Formula & Symmetry & Method & Remark & Result \\
\hline
YRh5Sn2 & Immm & r2SCAN & elastically unstable & stiffness coefficient c$_{11}$ 179 GPa; stiffness coefficient c$_{12}$ 113 GPa; stiffness coefficient c$_{13}$ 132 GPa; stiffness coefficient c$_{22}$ 180 GPa; stiffness coefficient c$_{23}$ 141 GPa; stiffness coefficient c$_{33}$ 238 GPa \\
Au$_3$F$_8$ & P2$_1$/c, #14 & r²SCAN+rVV10 & - & stiffness coefficient c$_{44}$ 21.4 GPa; stiffness coefficient c$_{55}$ 14.5 GPa; stiffness coefficient c$_{66}$ 13.7 GPa; stiffness coefficient c$_{15}$ -3.0 GPa; stiffness coefficient c$_{25}$ -11.2 GPa; stiffness coefficient c$_{35}$ 1.9 GPa \\
Cu$_2$ZrS$_3$ & C2/m, #12 & r2SCAN & - & stiffness coefficient c$_{46}$ 1.5 GPa \\
V$_4$Mo$_3$Mn & P4/mmm, #123 & r2SCAN & - & stiffness coefficient c$_{11}$ 336 GPa; stiffness coefficient c$_{12}$ 94.7 GPa; stiffness coefficient c$_{13}$ 99.8 GPa; stiffness coefficient c$_{33}$ 339 GPa; stiffness coefficient c$_{44}$ 56.6 GPa; stiffness coefficient c$_{66}$ 60.5 GPa \\
C$_4$H$_{10}$N$_4$O$_6$ & P2$_1$/c, #14 & r²SCAN+rVV10 & - & stiffness coefficient c$_{11}$ 45.3 GPa; stiffness coefficient c$_{12}$ 23.4 GPa; stiffness coefficient c$_{13}$ 17.4 GPa; stiffness coefficient c$_{22}$ 67.0 GPa; stiffness coefficient c$_{23}$ 15.9 GPa; stiffness coefficient c$_{33}$ 20.4 GPa \\
In$_2$Se$_2$S & C2/m, #12 & r²SCAN+rVV10 & - & stiffness coefficient c$_{46}$ 0.6 GPa \\
Mg$_6$Ge$_2$Si & Immm, #71 & r2SCAN & - & stiffness coefficient c$_{44}$ 49.1 GPa; stiffness coefficient c$_{55}$ 51.8 GPa; stiffness coefficient c$_{66}$ 49.1 GPa \\
Sr$_2$YCu$_2$AlO$_7$ & Ima2, #46 & r2SCAN & - & stiffness coefficient c$_{11}$ 173 GPa; stiffness coefficient c$_{12}$ 74.4 GPa; stiffness coefficient c$_{13}$ 70.9 GPa; stiffness coefficient c$_{22}$ 252 GPa; stiffness coefficient c$_{23}$ 89.9 GPa; stiffness coefficient c$_{33}$ 277 GPa \\